DFT results

KYbSe2 in P63/mmc was studied in PET-OMat-S (machine-learned potential), where its unit cell volume equals 229.2 Å³ and its number of atoms in the cell equals 8.
Within hybrid DFT (HSE06), CoPt2Pd in P-1 is found to have a unit cell volume of 58.37 Å³, a number of atoms in the cell of 4 and a volume per atom of 14.59 Å³.
Within HSE06+D3, SnHf2C MAX phase is found to have a unit cell volume (Z = 2) of 133.1 Å³.
Within r²SCAN+D4, Tl2TeI6 in P21/c, #14 is found to have a unit cell volume of 748.4 Å³, a number of atoms in the cell of 18 and a volume per atom of 41.58 Å³.